[r2SCAN] tetragonal Fe1 In8 Y2 [P4/mmm]: distance to the convex hull = 22 meV per atom, E_coh per atom = 3.28 eV atom⁻¹, density of states at the Fermi level = 0.35 per eV per atom, bare linear specific-heat coefficient γb = 9.0 mJ/(mol K²), volumetric mass density = 7.42 g/cm^3
[r2SCAN] tetragonal Co2 Pd1 Sc3 [P4/mmm]: distance to the convex hull = 0.0 meV per atom, E_coh per atom = 4.80 eV atom⁻¹, density of states at the Fermi level = 0.35 per eV per atom, bare linear specific-heat coefficient γb = 4.98 mJ/(mol K²), volumetric mass density = 6.09 g/cm^3